Calculated properties

hexagonal BaC3FeN3 in P63/m, No. 176
functional: r2SCAN+rVV10
remark: the magnetic order is undecided
magnetic moment per formula unit: 0.00 μB

tetragonal As4BeGa2Si in I-4, No. 82
functional: r2SCAN
magnetic moment per formula unit: 0.00 μB

orthorhombic Ga3Mn5 in Cmmm, No. 65
functional: r2SCAN
magnetic moment per formula unit: 0.00 μB

monoclinic BaCdF2Ga2Ge2Mg2O10 in C2, No. 5
functional: HSE06
magnetic moment per formula unit: 0.00 μB